zeta-Mn2N (Pbcn), N 1s core level, reference: TiN, in space group 225 / r2SCAN / electron binding energy with the Fermi level taken as zero 397.21 eV / BE shift 0.04 eV / initial-state component of the XPS chemical shift 0.20 eV / final-state part of the XPS binding energy shift -0.16 eV
orthorhombic Cu$_{2}$GeSe$_{3}$, Cu 2p core level, reference: copper, in space group 225 / r2SCAN / electron binding energy with the Fermi level taken as zero 932.45 eV / BE shift -0.25 eV / initial-state component of the XPS chemical shift -0.89 eV / final-state part of the XPS binding energy shift 0.64 eV